When HgSb<sub>2</sub>F<sub>12</sub> in P-1 is calculated with r²SCAN+rVV10, the electron effective mass is 0.74 m_e. We ran r²SCAN on CeTh2O6 in P-3m1 and found that its electron effective mass is 11.00 m_e. When FeOF in I4<sub>1</sub>/a is calculated with r²SCAN+U, the electron effective mass is 6.10 m_e. We ran r²SCAN on AuGaS2 in Cc and found that its electron effective mass is 0.42 m_e. When ordered CrBr<sub>0.5</sub>Cl<sub>1.5</sub> in Pm is calculated with r²SCAN+U+rVV10, the electron effective mass is 1.90 m_e. We ran r²SCAN+U on CoSb(PO<sub>4</sub>)<sub>2</sub> in P-1 and found that its electron effective mass is 1.80 m_e. We ran PBEsol+D3(BJ) on AlTe in C2/m and found that its electron effective mass is 0.29 m_e. We ran PBEsol+D3 on CO<sub>2</sub> phase III and found that its electron effective mass is 1.54 m_e. When Mg3HgTe4 in Pm is calculated with TM, the electron effective mass is 0.15 m_e. When Li2SO4·H2O in P21 is calculated with r²SCAN, the electron effective mass is 0.62 m_e. When thortveitite-type Cd<sub>2</sub>As<sub>2</sub>O<sub>7</sub> is calculated with r²SCAN+rVV10, without spin-orbit coupling, over all directions, the electron effective mass is 0.31 m_e. We ran HSE06 on ordered InP<sub>0.6</sub>As<sub>0.4</sub> in C2 and found that its electron effective mass is 0.06 m_e. When CsCuTe in C2/m is calculated with r²SCAN+rVV10, the electron effective mass is 0.46 m_e. We ran HSE06 on Sr<sub>2</sub>Ca<sub>4</sub>SeTe<sub>5</sub> in C2/m (remark: doubtful) and found that its electron effective mass is 0.35 m_e. We ran TM on higher manganese silicide Mn<sub>4</sub>Si<sub>7</sub> (+1.6% uniaxial strain along [001], other dimensions held) (remark: doubtful) and found that its electron effective mass is 1.87 m_e. We ran r²SCAN+rVV10 on RbCeMnSe3 in Cmcm and found that its electron effective mass is 9.00 m_e. When RuP<sub>4</sub> in C222<sub>1</sub> is calculated with PBEsol, the electron effective mass is 0.33 m_e. When GaPSe<sub>4</sub> in I-4 is calculated with r²SCAN+rVV10, the electron effective mass is 0.68 m_e. When Rb<sub>4</sub>PtP<sub>2</sub> in R-3m is calculated with r²SCAN+rVV10, the electron effective mass is 1.70 m_e. We ran GLLB-SC on CSe2 in Pa-3 (at 0.5 GPa) and found that its electron effective mass is 1.90 m_e. We ran r²SCAN on ordered ZnS<sub>0.5</sub>Se<sub>0.25</sub>Te<sub>0.25</sub> in Amm2 and found that its electron effective mass is 0.16 m_e. When CoSbS<sub>3</sub> in Pnma is calculated with r²SCAN, the electron effective mass is 1.00 m_e. We ran r²SCAN-L on Rb<sub>2</sub>SnCl<sub>6</sub> in P-3m1 and found that its electron effective mass is 0.68 m_e. We ran r²SCAN+rVV10 on SeS<sub>2</sub> in C2 and found that its electron effective mass is 1.10 m_e. When Cd<sub>7</sub>Se<sub>6</sub>Te in R3m is calculated with HSE06, the electron effective mass is 0.11 m_e. We ran r²SCAN+U on Tl<sub>2</sub>MnF<sub>4</sub> in I4/mmm and found that its electron effective mass is 0.58 m_e. When Al<sub>5</sub>InP<sub>2</sub>As<sub>4</sub> in P3m1 (+2% uniaxial strain along [1-100]) is calculated with HSE06, the electron effective mass is 0.33 m_e. We ran PBEsol on Ta<sub>2</sub>O<sub>5</sub> in C2/m (+0.8% uniaxial strain along [001]) and found that its electron effective mass is 0.72 m_e. We ran r²SCAN on CuZnP<sub>4</sub>O<sub>12</sub> in C2/c and found that its electron effective mass is 29.00 m_e. When KAg<sub>3</sub>CdC<sub>6</sub>N<sub>6</sub> in P312 is calculated with HLE16, the electron effective mass is 1.31 m_e. When KSrAs in Pnma is calculated with r²SCAN+rVV10, the electron effective mass is 0.23 m_e. We ran rVV10 on XeC<sub>2</sub>O<sub>4</sub>F<sub>2</sub> in C2/m (at 1.5 GPa) and found that its electron effective mass is 2.05 m_e.